triclinic Os$_{9}$O$_{10}$ in No. 2 / MACE-MPA-0 (machine-learned potential) / cell volume V (19 atoms) 225.9 Å³
Nb2MoGe2 in P4/mbm / AM05 / unit cell volume (Z = 2) 158.3 Å³ / volume per atom 15.83 Å³
orthorhombic Mn$_{2}$Pt in No. 71 / LDA (remark: not the ground state; doubtful) / unit cell volume 70.43 Å³ / number of formula units Z 2
Zr2TiN4 in Fd-3m / r2SCAN / cell volume 715.1 Å³ / number of atoms in the cell 56
trigonal FeMgRb$_{2}$H$_{6}$ in No. 164 / MACE-MPA-0+D3(BJ) (machine-learned potential) / unit cell volume 139.4 Å³ / number of formula units Z 1 / volume per atom 13.94 Å³
AuSiAs in R3m / PET-MAD-S 1.6+D3(BJ) (machine-learned potential) / conventional cell volume (hexagonal axes, Z = 3) 202.4 Å³
monoclinic ordered Zr$_{0.5}$Ti$_{0.5}$O$_{2}$ in No. 7 / PBEsol / unit cell volume 130.2 Å³ / number of atoms in the cell 12
tetragonal Al$_{2}$Co in No. 139 / r2SCAN / volume of the conventional unit cell 76.80 Å³ / number of atoms in the cell 6 / volume per atom 12.80 Å³
orthorhombic VSb in No. 63 / r2SCAN / volume of the conventional unit cell (8 atoms) 168.5 Å³
orthorhombic Zr$_{2}$SrBaO$_{6}$ in No. 38 / SCAN / volume of the unit cell 290.5 Å³ / number of formula units Z 2 / volume per atom 14.53 Å³
trigonal In$_{3}$BN$_{3}$P in No. 156 / r²SCAN+SOC / conventional cell volume (Z = 1) 118.5 Å³
rhombohedral YCsS$_{2}$ in No. 166 / r²SCAN+rVV10 / volume of the conventional unit cell (hexagonal axes) 343.9 Å³ / number of formula units Z 3
CdHgZnSe3 in P3m1 / PBE / unit cell volume 336.3 Å³ / number of atoms in the cell 12 / volume per atom 28.03 Å³
Ru7Co in Fm-3m / PET-OMat-S (machine-learned potential) / unit cell volume (32 atoms) 429.9 Å³
tetragonal Ni$_{2}$CuW in No. 119 / r2SCAN / cell volume 95.50 Å³ / number of atoms in the cell 8
rhombohedral FeCuCl$_{6}$ in No. 146 / r²SCAN+U / cell volume V (hexagonal axes, 24 atoms) 574.1 Å³